According to DFT (r2SCAN), Rb$_3$Cu$_5$O$_4$ [P2$_1$/c] has a mean electron effective mass of 1.60 m_e.